We ran r²SCAN+U on the cesium copper thorium fluoride Cs2Cu3ThF12 (C2) and found that its energy above the convex hull is 48 meV/atom, its theoretical density is 5.04 g/cm3 and its formation energy with SOC is -2.846 eV atom⁻¹.
When AgPS (Pnma) (+2.4% biaxial strain in the (001) plane) is calculated with PET-OMAD-S (machine-learned potential) (remark: without LO-TO splitting), the ω_max(Γ) is 500 1/cm.
When C7H7N5O2S (P-1) (at 3 GPa) is calculated with OFR2, the calculated VBM–CBM gap is 3.50 eV.
When a (001)-oriented surface of yttrium silver selenide Y2AgSe (Cmcm) (thickness t = 8.3 Å) is calculated with PET-OMat-S (machine-learned potential), the specific surface energy is 0.90 J/m^2.
We ran r2SCAN on dolomite-type MgSn(BO3)2 and found that its magnesium phonon band centre is 306 1/cm, its tin phonon band centre is 209 1/cm, its boron phonon band centre is 909 1/cm and its oxygen phonon band centre is 536 1/cm.
When ordered Sr0.75Ca0.25O (Pm-3m) is calculated with r2SCAN, the volume per atom is 16.4 A^3/atom.
When negative charge carriers (e⁻) in Hf2ON2 (I4/mmm) is calculated with HSE06 with spin–orbit coupling, the maximum power factor per unit relaxation time (PF/τ) at room temperature is 10 ×10¹⁰ W/(m K² s), the maximum power factor per unit relaxation time (PF/τ) at 600 K is 21 ×10¹⁰ W/(m K² s) and the maximum power factor per unit relaxation time (PF/τ) at 900 K is 30 ×10¹⁰ W/(m K² s).
When intermetallic Sr2PtAg3 (Cm) is calculated with r2SCAN, the optical absorption per unit volume of a small spherical particle in water between 400 and 700 nm is 24 μm²/μm³ and the optical absorption per unit volume of a small spherical particle in water between 700 and 1350 nm is 8.2 μm²/μm³.
We ran r²SCAN with spin–orbit coupling on K2CeI6 (R-3) and found that its spin-splitting energy ΔE (VB) is 0.00 meV, its VB spin-splitting coefficient α is 0.00 eV Å, its conduction-band spin splitting is 0.00 meV and its CB spin-splitting coefficient α is 0.00 eV Å.
When intermetallic Pd2ZnIn (Fm-3m) is calculated with r2SCAN, the modulus of rigidity is 26.7 GPa, the Young's modulus of elasticity is 75.5 GPa, the Poisson coefficient is 0.41, the theoretical density is 10.4 g/cm3, the modulus of hydrostatic compression is 146 GPa and the universal anisotropic index is 7.5.
When the yttrium nickel phosphide Y2Ni12P7 (P-6) is calculated with r2SCAN, the Y 4d orbital occupancy per atom is 2.5, the occupied Y 4d band centre relative to EF is -3.58 eV, the Ni 3d orbital occupancy per atom is 8.8, the occupied Ni 3d band centre relative to EF is -2.46 eV, the P 3p orbital occupancy per atom is 3.8 and the occupied P 3p band centre relative to EF is -5.38 eV.
We ran PBEsol on intermetallic KMgZn3Bi3 (R3m) and found that its volume per atom is 28.7 A^3/atom.